Computed values

compound; space group; method; result
γ-TiCu; P4/nmm; revPBE; "unit cell volume 58.80 Å³; number of atoms in the cell 4; volume per atom 14.70 Å³"
Li2MoGa4; I4/mmm, No. 139; r²SCAN; "unit cell volume 220.4 Å³; number of formula units Z 2"
Y8ZnSe4S3; R-3m, No. 166; r²SCAN; unit cell volume (hexagonal axes, 48 atoms) 1107 Å³
LiMgZnNb4N7; R3m, No. 160; r²SCAN; unit cell volume (hexagonal axes, Z = 3) 441.0 Å³